Simulation summary

Task: estimate the DFT-r2SCAN result for Ti3ZnAl2 in Cmmm, No. 65.
Answer: bulk modulus 114 GPa

Task: estimate the r2SCAN+rVV10 with HSE06 band edges result for rhombohedral BaGeF6(11-20) grown on cubic GeTe(111).
Answer: valence offset (film less substrate) -6.23 eV and conduction offset (film less substrate) 2.04 eV

Task: estimate the GW (G0W0 from HSE06) result for Sc2SSeH2 in P-3m1, No. 164.
Answer: theoretical smallest direct gap 2.346 eV

Task: estimate the DFT-r2SCAN result for Nb2O3F3 in C2/c, No. 15.
Answer: spin polarisation of the current, negative for the minority spin 69 %, lowest plasma frequency of any direction 2.34 eV, highest plasma frequency of any direction 3.48 eV, resistivity times mean free path 25.9 10⁻¹⁶ Ω m², resistivity times mean free path, along the best axis 19.7 10⁻¹⁶ Ω m² and resistivity times mean free path, along the worst axis 38.5 10⁻¹⁶ Ω m²

Task: estimate the GFN1-xTB (tight binding) result for TiS3 in Cmcm (remark: doubtful: it relaxed to a cell whose proportions differ from the given one's by over 8%).
Answer: lowest optical phonon at the zone centre (negative if imaginary) 99.64 cm⁻¹

Q: What does r2SCAN+rVV10 give for NbTeSeI2 in C2/m, No. 12?
A: The electron mass (at 18° from c) is 0.32 m_e, the electron mass (along b) is 1.1 m_e and the electron mass (at 18° from the normal to the bc plane) is 2.6 m_e.

Task: estimate the r2SCAN+rVV10 result for Tl3Cd2I7 in Pbam.
Answer: shear modulus 7.9 GPa, Young's modulus 20.6 GPa, Poisson ratio 0.30, density 6.30 g/cm³, hydrostatic bulk modulus 16.9 GPa and universal anisotropy index 0.36

Task: estimate the DFT (LDA) result for HgZn2S2Se in Imm2 (remark: doubtful: it includes the strain energy of another functional's geometry).
Answer: formation energy -0.5 eV per atom

Q: What does DFT-r2SCAN give for Y3Sc2Al3O12 garnet?
A: The strongest infrared line is 659 cm-1, the strongest infrared line's intensity is 3146 km/mol, the total infrared intensity is 16868 km/mol and the highest polar longitudinal frequency is 827 cm-1.

Q: What does DFT-r2SCAN give for Rb2SnBrCl3I2 in Fmm2, No. 42 (remark: doubtful)?
A: The hole mass (harmonic mean over directions) is 0.982 m_e.

Task: estimate the DFT-PBEsol result for RbTaOI2Br2 in C2 (remark: doubtful).
Answer: hole mass (harmonic mean over directions) 0.746 m_e

Q: What does DFT-r2SCAN give for Zr3CoIn in C2/m, No. 12?
A: The states at the Fermi level per eV per atom of its element (Zr 4d) is 0.79, the states at the Fermi level per eV per atom of its element (Co 3d) is 0.59, the states at the Fermi level per eV per atom of its element (In 5s) is 0.030 and the states at the Fermi level per eV per atom of its element (In 5p) is 0.22.